Simulation summary

| Formula | Symmetry | Case | Theory | Result |
|---|---|---|---|---|
| WPt3 | #221 | on the lattice of WNi3 | DFT (r2SCAN) | lowest zone-centre optic mode frequency (negative when imaginary) 199.1 cm^-1 |
| ordered Sn0.125Ge0.25Si0.625 | #25 | -2.4% biaxial strain in the (100) plane | DFT-PBEsol | lowest zone-centre optic mode frequency (negative when imaginary) 61.73 cm^-1 |
| H2GaBr5 | #1 | - | optB88-vdW | lowest zone-centre optic mode frequency (negative when imaginary) 37.47 cm^-1 |
| Fe6Co4NiPt | C2/m | - | DFT-PBEsol | lowest zone-centre optic mode frequency (negative when imaginary) -81.74 cm^-1 |
| NaSiH | #11 | - | AM05 | lowest zone-centre optic mode frequency (negative when imaginary) 127.0 cm^-1 |
| AuCNS | #160 | - | rev-vdW-DF2 | lowest zone-centre optic mode frequency (negative when imaginary) -83.87 cm^-1 |
| Ti2TaZn6 | P6/mmm | - | PET-MAD-S 1.6 (machine-learned potential) | lowest zone-centre optic mode frequency (negative when imaginary) 90.82 cm^-1 |
| Ca3PbS4 | #123 | at 6 GPa | DFT (r2SCAN) | lowest zone-centre optic mode frequency (negative when imaginary) 52.65 cm^-1 |
| zinc-blende BP | F-43m | +3% shear strain between [110] and [001] | hybrid DFT (HSE06) | lowest zone-centre optic mode frequency (negative when imaginary) 825.9 cm^-1 |
| HfPbGe2O8 | #47 | - | DFT-PBEsol | lowest zone-centre optic mode frequency (negative when imaginary) 68.92 cm^-1 |
| epsilon1-Cu3Ge | #59 | - | DFT (r2SCAN) | lowest zone-centre optic mode frequency (negative when imaginary) 103.3 cm^-1 |
| Nb5Cu | #65 | - | MACE-MPA-0 (machine-learned potential) | lowest zone-centre optic mode frequency (negative when imaginary) 92.78 cm^-1 |
| CaYCuAl | F-43m | on the lattice of CaYCuGa | PET-OMat-S (machine-learned potential) | lowest zone-centre optic mode frequency (negative when imaginary) 83.72 cm^-1 |
| ZnPbF6 | #148 | - | PBE0+SOC | lowest zone-centre optic mode frequency (negative when imaginary) 91.20 cm^-1 |
| ordered SnZr0.5Ti0.5S2Se2 | #12 | - | rVV10 | lowest zone-centre optic mode frequency (negative when imaginary) -33.76 cm^-1 |
| V2Fe | #164 | at 7.5 GPa | HISS | lowest zone-centre optic mode frequency (negative when imaginary) 283.2 cm^-1 |
| IrPdCuAl | #216 | +1% uniaxial strain along [110], other dimensions held | DFT (r2SCAN) | lowest zone-centre optic mode frequency (negative when imaginary) 151.0 cm^-1 |
| SiSSe | #12 | at 1 GPa | PET-OMat-S+D3(BJ) (machine-learned potential) | lowest zone-centre optic mode frequency (negative when imaginary) 86.59 cm^-1 |
| SnZnS2 | #160 | - | rev-vdW-DF2 | lowest zone-centre optic mode frequency (negative when imaginary) 39.30 cm^-1 |
| Hf3Sn | Pm-3n | on the lattice of Nb3Sn | DFT (r2SCAN) | lowest zone-centre optic mode frequency (negative when imaginary) 96.49 cm^-1 |
| ordered In0.8Al0.2P0.2Sb0.8 | #160 | - | PET-MAD-S 1.6 (machine-learned potential) | lowest zone-centre optic mode frequency (negative when imaginary) 27.49 cm^-1 |
| VAsO5 | P4/nmm | - | PBEsol+U+D3(BJ)-ATM | lowest zone-centre optic mode frequency (negative when imaginary) -85.65 cm^-1; average high-frequency dielectric constant 4.567; isotropically averaged refractive index n(λ → ∞) 2.137; ne − no -0.421 |
| MgCu2SiO3Se | #8 | - | DFT-PBEsol | lowest zone-centre optic mode frequency (negative when imaginary) 36.07 cm^-1 |
| Al2ZnGeO6 | #146 | - | rigid-ion Morse (force field) | lowest zone-centre optic mode frequency (negative when imaginary) 187.4 cm^-1 |